Compound & Symmetry & Method & Reflectivity at 450 nm [%] & Reflectivity at 550 nm [%] & Reflectivity at 633 nm [%] & Reflectivity at 650 nm [%] \\
\hline
Cu$_4$ScSe$_4$ & I$\bar{4}$2m & r²SCAN & 33 & 24 & 21 & 20 \\
Sc$_5$Si$_6$ & Cmmm & r²SCAN & 46 & 50 & 53 & 53 \\
SrAuAl$_4$Ge$_2$ & R$\bar{3}$m & r²SCAN & 46 & 43 & 39 & 38 \\
Mn$_2$TeSe$_2$ & Immm & r²SCAN & 36 & 44 & 39 & 39 \\
Sc$_2$ZrNiCu$_2$Ga$_3$ & Amm2 & r²SCAN & 47 & 55 & 54 & 54 \\
BaAuGe & P6$_3$/mmc & r²SCAN & 44 & 59 & 53 & 54 \\
V$_6$CS$_2$ & C2/m & r²SCAN & 55 & 58 & 60 & 60 \\
Ba$_2$YCr$_3$O$_8$ & P4/mmm & r²SCAN+U & 18 & 19 & 16 & 16 \\